Compound  Symmetry  Case  Theory  Remark  Result
tetragonal La2FeAlO6  #87  +3% biaxial strain in the (001) plane  HISS  not the ground state  net moment 0.5 μB per atom
triclinic Pd6Pt2Ge  #2  -  r²SCAN  -  states at Fermi level with spin-orbit coupling 1.09 per eV per atom
monoclinic AsSe2  #5  gap: own, wavelength: 589, thickness: 500  r²SCAN with independent particles and r²SCANh's gap, where absorption reaches 1 per μm  by direct transitions alone, 0.26 eV above the indirect gap  photon energy at which absorption reaches 1 per μm 2.30 eV
CsGaAsH  P3m1  -  r²SCAN+rVV10  -  quadrupole coupling size (Ga) 17.0 MHz; highest NQR line (Ga) 8.51 MHz; field gradient Vzz (As) -15.1 ×10²¹ V/m²; field gradient's asymmetry (As) 0.00; quadrupole coupling size (As) 113 MHz; highest NQR line (As) 56.7 MHz
tetragonal Pb2CdS3  #139  -  r²SCAN  -  energy of formation -0.7 eV per atom
W(110)/Y2Si2O7(111) (thortveitite structure)  -  -  r²SCAN+rVV10  the interface didn't stay intact; this method failed a lab check: a work of adhesion's change between two substrates  work of separation 1.42 J/m²; work of adhesion (at most twice the metal's surface energy) 1.42 J/m²; contact angle 130 degrees
Hf2TiIn  P4/mmm  -  r²SCAN  -  states at Fermi level with spin-orbit coupling 0.37 per eV per atom
La3SnTe2  Immm  -  r²SCAN  -  resistivity rise at 300 K 0.35 % per K; resistivity at 77 K 5.4 μΩ cm; resistivity of 8nm wire along best of three axes at 300 K 46 μΩ cm; current weighted mean free path at 300 K 11 nm; Drude lifetime at 300 K 17 fs; electronic thermal conductivity by Wiedemann Franz at 300 K 26 W/(m K)